Computed values

| Formula | Symmetry | Theory | Result |
|---|---|---|---|
| CsAgMnBr$_4$ | P2$_1$/m | r²SCAN+U+rVV10 | volume 32.2 Å³ per atom |
| LiCaBi | Pnma | r²SCAN+rVV10 | formation energy -0.97 eV per atom |